We ran r²SCAN on hexagonal La₃In (P6₃/mmc, hexagonal) and found that its Re ε_r at 633 nm wavelength is -9.2 and its imaginary part of the relative permittivity at 633 nm is 25.